With r2SCAN+rVV10, we obtain for BiSbTe in Pnma (absolute temperature 600 K) a cubic force at classical thermal amplitudes (% of harmonic) of 29, a Γ_4ph as a percentage of Γ_total for heat-carrying phonons of 23 and a percentage of lattice thermal conductivity from wave-like tunnelling of 14. With r2SCAN+rVV10, we obtain for BaAs in P-62m a bulk modulus B of 38 GPa.